DFT results

1. Rh₂ZrIn [Fm-3m]: DFT-r2SCAN free-carrier plasma frequency 4.38 eV, root mean square (RMS) electron velocity on the Fermi surface 4.21 ×10⁵ m/s, product of resistivity and mean free path 11.6 ×10⁻¹⁶ Ω m², degree of spin polarization of the current 23 %
2. Hf₄GaGe₇ [I-4m2]: DFT-r2SCAN free-carrier plasma frequency 3.00 eV, root mean square (RMS) electron velocity on the Fermi surface 5.18 ×10⁵ m/s, product of resistivity and mean free path 31.5 ×10⁻¹⁶ Ω m², smallest principal plasma frequency 1.94 eV, largest principal value of ω_p 3.41 eV, ρλ along the most favorable axis 24.8 ×10⁻¹⁶ Ω m²